Calculated properties

r²SCAN+rVV10 gives ZnPb₄S₄Se in R3m a unit cell volume (hexagonal axes) of 739.0 Å³ and a number of atoms in the cell of 30.
r²SCANh predicts that double perovskite ReCoBa₂O₆ has a unit cell volume of 525.2 Å³ and a number of formula units Z of 4.
DFT-PBEsol gives L12 AgPt₃ a unit cell volume of 61.07 Å³ and a number of formula units Z of 1.
r²SCAN+rVV10 predicts that HgICl in Cmc2₁ has a unit cell volume of 404.3 Å³ and a number of atoms in the cell of 12.